Calculated properties

PET-OMat-S+D3(BJ) (machine-learned potential) run on BaCu2PCl in I4mm finished: unit cell volume (10 atoms) = 218.6 Å³
r2SCAN0 run on manganese aluminate spinel finished: unit cell volume (Z = 8) = 541.5 Å³
HSE06 run on MgLaPt2Zn2 in P-3m1 finished: unit cell volume (6 atoms) = 116.6 Å³
HISS run on Si3P4 in Fd-3m finished: unit cell volume = 933.8 Å³, number of atoms in the cell = 56
r2SCAN run on PdAgSb4 in P4/mmm finished: unit cell volume = 151.9 Å³, number of atoms in the cell = 6
r2SCAN run on Mg5Cu2As4 in P-4m2 finished: unit cell volume (11 atoms) = 203.7 Å³
CHGNet 0.3.0 (machine-learned potential) run on β′-ZnAg in Pm-3m finished: unit cell volume (Z = 1) = 32.29 Å³
PBEsol run on Ba3ZnAlSn2 in Imm2 finished: unit cell volume = 477.0 Å³, number of formula units Z = 2
SG4 run on Hf3ZrNi4Ga2Sb2 in C2 finished: unit cell volume (24 atoms) = 418.0 Å³
r2SCAN+rVV10 run on Bi2CuO2I3 in P4/nmm finished: unit cell volume (16 atoms) = 398.1 Å³
PBEsol run on FeRh7 in I4/mmm finished: unit cell volume (Z = 2) = 212.7 Å³, volume per atom = 13.30 Å³
rVV10 run on C2H6Cd in P2_1/c finished: unit cell volume = 373.7 Å³, number of formula units Z = 4
r2SCAN run on GdRhZn2 in I4/mmm finished: unit cell volume = 137.4 Å³, number of atoms in the cell = 8
B3LYP run on BaCuTeF in P4/nmm finished: unit cell volume = 196.6 Å³, number of formula units Z = 2, volume per atom = 24.57 Å³
PBE run on Ta3SbN4O4 in Cm finished: unit cell volume = 333.3 Å³, number of atoms in the cell = 24
r2SCAN run on LuNi in Cmcm finished: unit cell volume = 148.2 Å³, number of atoms in the cell = 8, volume per atom = 18.52 Å³
PBEsol run on Bi3AsSe2 in C2/c finished: unit cell volume (Z = 4) = 644.9 Å³, volume per atom = 26.87 Å³
r2SCAN+rVV10 run on Na4AgBr5 in I4/mmm finished: unit cell volume = 499.8 Å³, number of formula units Z = 2
r2SCAN run on La3CrO in Pm-3m finished: unit cell volume (Z = 1) = 130.0 Å³, volume per atom = 26.01 Å³
SevenNet-0 (machine-learned potential) run on CsK3Ag2Bi2 in Pm finished: unit cell volume = 313.1 Å³, number of formula units Z = 1, volume per atom = 39.14 Å³
r2SCAN run on α-cesium perrhenate in I4_1/amd finished: unit cell volume = 515.3 Å³, number of atoms in the cell = 24, volume per atom = 21.47 Å³
RPBE run on FeGe2 in I4/mcm finished: unit cell volume = 177.5 Å³, number of atoms in the cell = 12
optPBE-vdW run on TaVNbRu in Imma finished: unit cell volume (Z = 4) = 254.2 Å³
HSE06 run on Gd5Si3 in P6_3/mcm finished: unit cell volume (Z = 2) = 410.4 Å³